Computed values

compound  symmetry  method  remark  net magnetic moment [μB/formula unit]
orthorhombic Ga₆Fe₆Hf  No. 71  r²SCAN  -  13.88
tetragonal ZnCu₂Sr₂O₂S₂  No. 139  r²SCAN  -  0.00
tetragonal ZnCdHg₂Te₄  No. 121  r2SCAN+rVV10  -  0.00
orthorhombic CuYBaTe₃  No. 63  GGA-PBE  -  0.00
rhombohedral CsBrF₆  No. 148  r²SCAN  -  0.00
triclinic Pt₃Co₃ReMn₂V₃  No. 2  GGA-PBEsol  doubtful; another spin order may be lower  3.2
orthorhombic Ir₂RhScB₂  No. 65  r²SCAN  -  0.00
monoclinic InTeSe  No. 12  r2SCAN+rVV10  -  0.00
monoclinic NiCu₂Pt₆Co₃  No. 12  r²SCAN  another spin order may be lower  7.82
Lu2MgNiO6  P21/c  r2SCAN+U  -  0.00
orthorhombic WZn₂O₅  No. 18  r²SCAN  -  0.00
hexagonal FeLa₆As₂  No. 189  r2SCAN+rVV10  -  0.00
rhombohedral Zn₆Pu₂Pa  No. 166  r²SCAN  -  12.41
α-WB  I41/amd  r²SCAN  -  0.00
LiY3Te4  R-3m  r2SCAN+rVV10  -  0.00
triclinic POCl₅  No. 2  r2SCAN+D4  -  0.00
tetragonal GaCoV₆  No. 123  r²SCAN  the magnetic order is undecided  0.98
trigonal NiCoMn  No. 156  GGA-PBEsol  another spin order may be lower  3.58
YPt2Ge2  I4/mmm  r²SCAN  -  0.00
tetragonal VCo₂GeSi₂  No. 123  GGA-PBEsol  -  0.43
monoclinic ZrTe₂S  No. 11  r2SCAN+D4  -  0.00
monoclinic Mo₄Lu₂O₁₅  No. 14  r²SCAN  -  0.00
cubic CdAg₄Pm  No. 216  r²SCAN  4f moments left out  0.00
Rb2HgSiSe4  I-42m  r²SCAN  -  0.00
rhombohedral PrK₃S₃  No. 161  r²SCAN  4f moments left out  0.00
orthorhombic Cu₄K₃S₈  No. 44  r²SCAN  -  0.00
monoclinic TaZrYO₆  No. 15  r²SCAN  -  0.00
rhombohedral Al₇Cu₂Gd₂Ca  No. 166  r²SCAN  -  0.00
tetragonal FeMnYGe₂  No. 119  r²SCAN  other calculations of this phase find no net moment  5.97
orthorhombic MnPb₂O₃  No. 71  r²SCAN  not the ground state  3.57
orthorhombic AuIr₅Sc₆  No. 65  r²SCAN  -  0.40
orthorhombic RuSc₂Pu  No. 65  GGA-PBE  -  0.00